Simulation summary

Task: estimate the r2SCAN+rVV10 shifted to the HSE06 gap result for C11H12ClNO4 (P-1).
Answer: index of refraction at 21° to the a-axis for a wavelength of 589 nm 1.56, index of refraction at 589 nm along a principal axis tilted 44° from b 1.95 and n(589 nm) at 42° from c 2.18

Task: estimate the r2SCAN+rVV10 shifted to the HSE06 gap result for Cd2HgTe2Se (Cmc2_1, orthorhombic).
Answer: refractive index for 589 nm light polarised parallel to the a-axis 3.04, b-axis refractive index at 589 nm 2.99 and refractive index along the c axis at 589 nm 3.01

Q: What does r2SCAN shifted to the HSE06 gap + spin-orbit coupling give for SnBi3K3O8 (R-3m, rhombohedral)?
A: The ordinary refractive index at 589 nm is 2.39 and the refractive index along the c axis at 589 nm is 2.12.

Q: What does r2SCAN+rVV10 shifted to the HSE06 gap give for C9H13NO10 (P-1)?
A: The index of refraction at 20° to the a-axis for a wavelength of 589 nm is 1.47, the n(589 nm) at 32° from c is 1.68 and the index of refraction at 589 nm along a principal axis tilted 32° from b is 1.79.

Q: What does r2SCAN+rVV10 shifted to the HSE06 gap give for Rb2AgCdBr5 (Cmc21)?
A: The refractive index for 589 nm light polarised parallel to the a-axis is 1.89, the b-axis refractive index at 589 nm is 1.88 and the refractive index along the c axis at 589 nm is 1.87.

Q: What does r2SCAN+rVV10 shifted to the HSE06 gap give for C6H5N3 (P2_1/m, monoclinic)?
A: The index of refraction at 27° to the a-axis for a wavelength of 589 nm is 1.52, the b-axis refractive index at 589 nm is 1.83 and the n(589 nm) at 32° from c is 2.42.

Task: estimate the r2SCAN+U shifted to the HSE06 gap result for CuFeO5P (Pnma, orthorhombic).
Answer: refractive index for 589 nm light polarised parallel to the a-axis 1.98, b-axis refractive index at 589 nm 1.94 and refractive index along the c axis at 589 nm 1.95

Task: estimate the r2SCAN+rVV10 shifted to the HSE06 gap result for Ag3PTe4 (Pmn21).
Answer: refractive index for 589 nm light polarised parallel to the a-axis 3.58, b-axis refractive index at 589 nm 3.19 and refractive index along the c axis at 589 nm 3.08

Task: estimate the r2SCAN+rVV10 shifted to the HSE06 gap result for TlAs4O6Br (P6/mmm, hexagonal).
Answer: ordinary refractive index at 589 nm 2.13 and refractive index along the c axis at 589 nm 1.99

Task: estimate the r2SCAN+U+rVV10 shifted to the HSE06 gap result for NiTlSbCl6 (P312, trigonal).
Answer: ordinary refractive index at 589 nm 2.08 and refractive index along the c axis at 589 nm 2.06

Q: What does r2SCAN+rVV10 shifted to the HSE06 gap give for C12H24N2O2 (P2_1/c, monoclinic)?
A: The index of refraction at 20° to the a-axis for a wavelength of 589 nm is 1.61, the n(589 nm) at 30° from c is 1.62 and the b-axis refractive index at 589 nm is 1.64.

Task: estimate the r2SCAN shifted to the HSE06 gap result for AmCm(PO4)2 (I-4m2, tetragonal).
Answer: ordinary refractive index at 589 nm 1.75 and refractive index along the c axis at 589 nm 1.82

Task: estimate the r2SCAN shifted to the HSE06 gap result for PdNa2SeS (Cmc2_1, orthorhombic).
Answer: refractive index for 589 nm light polarised parallel to the a-axis 3.42, b-axis refractive index at 589 nm 2.47 and refractive index along the c axis at 589 nm 2.82

Q: What does r2SCAN shifted to the HSE06 gap give for ZnTl3Rb3F8 (R-3m, rhombohedral)?
A: The ordinary refractive index at 589 nm is 1.69 and the refractive index along the c axis at 589 nm is 1.68.

Q: What does r2SCAN shifted to the HSE06 gap give for Co5KS8 (C2/m, monoclinic)?
A: The b-axis refractive index at 589 nm is 3.93, the refractive index along the c axis at 589 nm is 4.67 and the n(589 nm) for E ⊥ bc is 4.96.

Task: estimate the r2SCAN+rVV10 shifted to the HSE06 gap result for AsSeBr (P2_1/m, monoclinic).
Answer: n(589 nm) at 30° from c 3.37, index of refraction at 29° to the a-axis for a wavelength of 589 nm 3.92 and b-axis refractive index at 589 nm 4.34